First-principles data

Within r2SCAN, RuBiAsO in P4/nmm is found to have a unscreened plasma energy of free electrons of 2.83 eV, a least unscreened plasma energy over polarisations of 1.44 eV, a lowest plasmon of 10.21 eV, a sunlight absorbed by an opaque piece of 57 %, a daylight through a 10 nm film of 25 % and a width of hyperbolic range of 0.09 eV.